Calculated properties

formula, space group, method, remark, net magnetic moment [μB per atom]
Pd-Cu compound Pd3Cu2, P4/mmm, r2SCAN, the magnetic order is undecided, 0.0
CdTiVO4, Cm, WC, -, 0.3
LiUHfS4 (lithium uranium hafnium sulfide), Imma, r2SCAN, -, 0.0
KNiPdBr6 (potassium nickel palladium bromide), C2, r2SCAN+U+rVV10, -, 0.0